[DFT (r2SCAN)] ordered Ga0.25Al0.75N (P-43m): volume of the conventional unit cell (8 atoms) = 85.26 Å³
[PET-OMat-S (machine-learned potential)] TiNb3Co7Cu (R3m): volume of the conventional unit cell (hexagonal axes) = 457.4 Å³, number of formula units Z = 3
[DFT (LDA)] Ba2SrCaTe4 (I4/mmm): volume of the conventional unit cell (16 atoms) = 594.3 Å³
[DFT (r2SCAN)] FeP4 (P21/c): volume of the conventional unit cell (10 atoms) = 142.8 Å³
[DFT (PBEsol)] LaBiFe2O6 (R32): volume of the conventional unit cell (hexagonal axes, 30 atoms) = 335.9 Å³, volume per atom = 11.20 Å³
[DFT (r2SCAN)] HfPdGe (Pnma): volume of the conventional unit cell = 200.5 Å³, number of atoms in the cell = 12
[PET-OMat-S+D3(BJ) (machine-learned potential)] Ga2TeSe (P3m1): volume of the conventional unit cell = 433.8 Å³, number of formula units Z = 4
[r2SCAN+D3(BJ)] YRh (P63/mmc): volume of the conventional unit cell = 86.87 Å³, number of formula units Z = 2
[PET-OMAD-S (machine-learned potential)] TaPtSi2 (Pmn21): volume of the conventional unit cell (8 atoms) = 115.9 Å³
[PET-OMAD-S (machine-learned potential)] GeSi2 (C2/m): volume of the conventional unit cell = 249.7 Å³, number of formula units Z = 4
[DFT (PBEsol)] sulvanite (Cu3VS4): volume of the conventional unit cell (Z = 1) = 151.9 Å³
[DFT (r2SCAN)] AgInTiS3 (Cmcm): volume of the conventional unit cell = 518.6 Å³, number of atoms in the cell = 24
[r2SCAN+rVV10] NaAsSe2 (Cc): volume of the conventional unit cell = 412.0 Å³, number of atoms in the cell = 16
[DFT (r2SCAN)] GdCo3B2 (P6/mmm): volume of the conventional unit cell (Z = 1) = 64.62 Å³, volume per atom = 10.77 Å³
[r2SCAN+U] red-phase NaCoPO4 (P21/c): volume of the conventional unit cell (Z = 8) = 632.8 Å³, volume per atom = 11.30 Å³
[BEEF-vdW] CuSnSb2 (I-42d): volume of the conventional unit cell (16 atoms) = 502.6 Å³
[DFT (r2SCAN)] KYPt4 (R-3m): volume of the conventional unit cell (hexagonal axes, Z = 6) = 693.4 Å³, volume per atom = 19.26 Å³
[BLYP] ScZrZn2 (P4/mmm): volume of the conventional unit cell = 76.71 Å³, number of formula units Z = 1, volume per atom = 19.18 Å³
[DFT (PBEsol)] Li2Cr2CS (P4mm): volume of the conventional unit cell = 70.20 Å³, number of formula units Z = 1
[DFT (LDA)] RuPtP (F-43m): volume of the conventional unit cell (12 atoms) = 169.2 Å³
[DFT (PBE)] NbWMo2Ge8 (Pmmm): volume of the conventional unit cell (Z = 1) = 190.4 Å³, volume per atom = 15.86 Å³
[MACE-MPA-0 (machine-learned potential)] MnCdZn2O4 (Pm): volume of the conventional unit cell (Z = 1) = 111.3 Å³
[DFT (PBE)] MgSc2C2 (P-3m1): volume of the conventional unit cell (5 atoms) = 67.60 Å³, volume per atom = 13.52 Å³
[DFT (PBEsol)] Sc4Au6CuPd (I4mm): volume of the conventional unit cell = 414.6 Å³, number of atoms in the cell = 24